First-principles data

| Compound | Space group | Case | Theory | Remark | Calculated electronic band gap [eV] | expt. |
|---|---|---|---|---|---|---|
| NiAs-type VTe | P6₃/mmc, no. 194 | - | r2SCAN+rVV10 | - | 0.49 | - |
| NaBr·H₂O | Pmma, no. 51 | - | r2SCAN+rVV10 | - | 4.88 | - |
| Ca2In3Sn4 | C2/m | - | r2SCAN meta-GGA | - | 0.00 | - |
| hafnium tantalum niobium germanide (Hf₂TaNbGe₂) | Immm, no. 71 | +4.5% shear strain between [001] and [010] | HSEsol+SOC | - | 0.00 | - |
| Ti-Mo-Al compound Ti₂MoAl | P4₂/mmc, no. 131 | - | HSE06 hybrid DFT | - | 0.00 | - |
| SrCuTeF | P2₁/m, no. 11 | no spin | r2SCAN meta-GGA | - | 1.89 | - |
| Pb0.745Mg0.255S | Fm-3m | random alloy | HSE06 hybrid DFT | - | 1.57 | - |
| B20 CrGe | P213 | -1% biaxial strain in the (001) plane | DFT (PBEsol) | - | 0.00 | - |
| wurtzite CdSe | - | - | HSE06+D3 | - | 1.64 | band gap 1.73 eV (wurtzite, at Γ) |
| kesterite-type Cu₂ZnSnSe₄ | - | at 3 GPa | evGW0@r2SCAN | - | 0.36 | Cu2ZnSnSe4 (I-4) at ambient pressure: band gap 1.0 eV (direct) |
| Cs3LaEr2Se6 | C2/m | - | HSE06 hybrid DFT | 4f levels left out | 2.70 | - |
| calcium rhodium germanide (CaRhGe₃) | Pm3̄n, no. 223 | - | r2SCAN meta-GGA | - | 0.00 | - |